Calculated properties

Task: estimate the MACE-MPA-0 (machine-learned potential) result for HfZrSi2O8 [I-4].
Answer: conventional cell volume (24 atoms) 242.3 Å³

Q: What does DFT (r2SCAN) give for Mg2MoW [P4mm, no. 99]?
A: The conventional cell volume is 73.05 Å³ and the number of atoms in the cell is 4.